Calculated properties

At the r2SCAN+rVV10 level, CaNaSb (space group #189) shows a principal component of the electric field gradient at the calcium nucleus of 1.76 10²¹ V/m², an asymmetry parameter of the electric field gradient at the calcium site of 0.12, a frequency of the highest ⁴³Ca NQR transition of 0.37 MHz and a magnitude of the ⁴³Ca quadrupole coupling constant (QCC) of 1.73 MHz.